formula & space group & system & functional & remark & result \\
\hline
intermetallic La2Ni3PdGa4 & P-4m2, no. 115 & - & r²SCAN & - & ħω_p (intraband, unscreened) 4.09 eV; minimum unscreened plasma energy over polarizations 2.77 eV; lowest plasmon energy 13.10 eV; plasmonic figure of merit −ε′/ε″ at 633 nm 0.39; solar absorptance of an opaque sample 37 %; daylight transmittance of a 10 nm film 31 % \\
Ba2MnO4 (barium manganese oxide) & Pnma, no. 62 & - & HSE06 & - & maximum absolute local magnetic moment on Mn (atomic-sphere integration) 2.32 μ_B \\
α-Al2O3 & R-3c & C on Al's site next to Zn on Al's site & HSE06 & shallow levels aren't counted & q_max (most positive stable charge) 3 e \\
TaTe4 & P4/mcc & (110) surface, ending in Te over Te and Ta & r²SCAN+rVV10 & - & E_surf 0.33 J m⁻² \\